Hg2Br in C2/m
functional: r²SCAN+D4
computed difference between the minimum direct gap and the fundamental band gap of the freestanding monolayer: 0.40 eV
isolated-layer ionization energy IE (work function if metallic): 6.10 eV
vacuum-level shift from one side of a freestanding layer to the other: 0.00 eV
computed Eg(monolayer) − Eg(bulk): 1.28 eV
net magnetic moment per unit area of a freestanding monolayer: 0 μB per nm²